formula, symmetry, functional, unit cell volume (Z = 2) [Å³]
SrDy2MnO5, P4/mbm, PBE+U, 240.8